Simulation summary

Q: What does r2SCAN give for WCoP (Pnma)?
A: The real dielectric function ε1(633 nm) is 10 and the imaginary relative permittivity (2nk) at 633 nm is 29.

Task: estimate the r2SCAN result for Fe4NiRh5 (#123).
Answer: real dielectric function ε1(633 nm) 4.0 and imaginary relative permittivity (2nk) at 633 nm 30

Q: What does r2SCAN give for CuAgAl (P21/m)?
A: The real dielectric function ε1(633 nm) is -6.3 and the imaginary relative permittivity (2nk) at 633 nm is 11.

Q: What does r2SCAN give for Ni8Pd (#139)?
A: The real dielectric function ε1(633 nm) is -19 and the imaginary relative permittivity (2nk) at 633 nm is 22.

Q: What does r2SCAN give for Y4HfIr5 (#123)?
A: The real dielectric function ε1(633 nm) is -6.4 and the imaginary relative permittivity (2nk) at 633 nm is 12.

Task: estimate the r2SCAN result for Sc8As3PS4 (#166).
Answer: real dielectric function ε1(633 nm) 5.2 and imaginary relative permittivity (2nk) at 633 nm 5.0

Q: What does r2SCAN give for MgFe3Rh4 (#47)?
A: The real dielectric function ε1(633 nm) is 5.7 and the imaginary relative permittivity (2nk) at 633 nm is 32.

Task: estimate the r2SCAN+rVV10 result for SbSe2 (#63).
Answer: real dielectric function ε1(633 nm) 8.5 and imaginary relative permittivity (2nk) at 633 nm 19

Task: estimate the r2SCAN result for Ca4Cu3Ge (#25).
Answer: real dielectric function ε1(633 nm) -4.2 and imaginary relative permittivity (2nk) at 633 nm 10

Task: estimate the r2SCAN+rVV10 result for 1T-TiSeS (P3m1).
Answer: real dielectric function ε1(633 nm) -3.1 and imaginary relative permittivity (2nk) at 633 nm 13

Q: What does r2SCAN give for Ca3Ni3Cu (#63)?
A: The real dielectric function ε1(633 nm) is -1.6 and the imaginary relative permittivity (2nk) at 633 nm is 16.

Q: What does r2SCAN give for TiGa3 (I4/mmm)?
A: The real dielectric function ε1(633 nm) is 12 and the imaginary relative permittivity (2nk) at 633 nm is 30.